{"formula": "La₂AgAu", "sg": "#11", "xc": "DFT (r2SCAN)", "plasma frequency [eV]": 2.42, "root-mean-square Fermi velocity [×10⁵ m/s]": 3.08, "ρλ [×10⁻¹⁶ Ω m²]": 28.4, "plasma frequency along the direction where it is lowest [eV]": 2.21, "maximum plasma energy ħω_p [eV]": 2.62, "ρλ along the most favorable axis [×10⁻¹⁶ Ω m²]": 24.2}
{"formula": "Y₄NiSn₈", "sg": "#25", "xc": "DFT (r2SCAN)", "plasma frequency [eV]": 3.72, "root-mean-square Fermi velocity [×10⁵ m/s]": 6.81, "ρλ [×10⁻¹⁶ Ω m²]": 25.5, "plasma frequency along the direction where it is lowest [eV]": 1.99, "maximum plasma energy ħω_p [eV]": 4.65, "ρλ along the most favorable axis [×10⁻¹⁶ Ω m²]": 16.6}
{"formula": "Ca₇Al₁₃", "sg": "#164", "xc": "DFT (r2SCAN)", "plasma frequency [eV]": 3.45, "root-mean-square Fermi velocity [×10⁵ m/s]": 4.70, "ρλ [×10⁻¹⁶ Ω m²]": 21.6, "plasma frequency along the direction where it is lowest [eV]": 2.06, "maximum plasma energy ħω_p [eV]": 3.97, "ρλ along the most favorable axis [×10⁻¹⁶ Ω m²]": 17.1}
{"formula": "WIr₂Pt₄", "sg": "#12", "xc": "DFT (r2SCAN)", "plasma frequency [eV]": 4.48, "root-mean-square Fermi velocity [×10⁵ m/s]": 3.94, "ρλ [×10⁻¹⁶ Ω m²]": 10.8, "plasma frequency along the direction where it is lowest [eV]": 4.00, "maximum plasma energy ħω_p [eV]": 4.80, "ρλ along the most favorable axis [×10⁻¹⁶ Ω m²]": 9.68}
{"formula": "Ni₅Pt", "sg": "#123", "xc": "DFT (r2SCAN)", "plasma frequency [eV]": 6.80, "root-mean-square Fermi velocity [×10⁵ m/s]": 3.97, "ρλ [×10⁻¹⁶ Ω m²]": 5.52, "plasma frequency along the direction where it is lowest [eV]": 6.12, "maximum plasma energy ħω_p [eV]": 7.11, "ρλ along the most favorable axis [×10⁻¹⁶ Ω m²]": 4.92}
{"formula": "RhIrGa₂", "sg": "#123", "xc": "DFT (r2SCAN)", "plasma frequency [eV]": 5.01, "root-mean-square Fermi velocity [×10⁵ m/s]": 6.22, "ρλ [×10⁻¹⁶ Ω m²]": 15.4, "plasma frequency along the direction where it is lowest [eV]": 4.86, "maximum plasma energy ħω_p [eV]": 5.09, "ρλ along the most favorable axis [×10⁻¹⁶ Ω m²]": 15.0}
{"formula": "La₄Ag₂In₅", "sg": "#10", "xc": "DFT (r2SCAN)", "plasma frequency [eV]": 3.16, "root-mean-square Fermi velocity [×10⁵ m/s]": 3.68, "ρλ [×10⁻¹⁶ Ω m²]": 19.9, "plasma frequency along the direction where it is lowest [eV]": 2.32, "maximum plasma energy ħω_p [eV]": 4.00, "ρλ along the most favorable axis [×10⁻¹⁶ Ω m²]": 13.6}
{"formula": "GdRuCu", "sg": "#74", "xc": "DFT (r2SCAN)", "plasma frequency [eV]": 4.12, "root-mean-square Fermi velocity [×10⁵ m/s]": 4.17, "ρλ [×10⁻¹⁶ Ω m²]": 12.7, "plasma frequency along the direction where it is lowest [eV]": 3.34, "maximum plasma energy ħω_p [eV]": 5.25, "ρλ along the most favorable axis [×10⁻¹⁶ Ω m²]": 7.96}
{"formula": "Zr₂TiPdN", "sg": "#123", "xc": "DFT (r2SCAN)", "plasma frequency [eV]": 3.96, "root-mean-square Fermi velocity [×10⁵ m/s]": 3.71, "ρλ [×10⁻¹⁶ Ω m²]": 13.0, "plasma frequency along the direction where it is lowest [eV]": 3.91, "maximum plasma energy ħω_p [eV]": 4.05, "ρλ along the most favorable axis [×10⁻¹⁶ Ω m²]": 11.3}
{"formula": "CaLaRh", "sg": "#166", "xc": "r2SCAN+rVV10", "plasma frequency [eV]": 2.14, "root-mean-square Fermi velocity [×10⁵ m/s]": 4.06, "ρλ [×10⁻¹⁶ Ω m²]": 45.9, "plasma frequency along the direction where it is lowest [eV]": 1.69, "maximum plasma energy ħω_p [eV]": 2.34, "ρλ along the most favorable axis [×10⁻¹⁶ Ω m²]": 39.5}
{"formula": "Ti₂AuGa", "sg": "#123", "xc": "DFT (r2SCAN)", "plasma frequency [eV]": 4.26, "root-mean-square Fermi velocity [×10⁵ m/s]": 4.57, "ρλ [×10⁻¹⁶ Ω m²]": 13.4, "plasma frequency along the direction where it is lowest [eV]": 2.76, "maximum plasma energy ħω_p [eV]": 4.84, "ρλ along the most favorable axis [×10⁻¹⁶ Ω m²]": 10.2}
{"formula": "MgAgAl2", "sg": "Cmcm", "xc": "DFT (r2SCAN)", "plasma frequency [eV]": 6.19, "root-mean-square Fermi velocity [×10⁵ m/s]": 9.70, "ρλ [×10⁻¹⁶ Ω m²]": 13.4, "plasma frequency along the direction where it is lowest [eV]": 5.18, "maximum plasma energy ħω_p [eV]": 6.68, "ρλ along the most favorable axis [×10⁻¹⁶ Ω m²]": 11.7}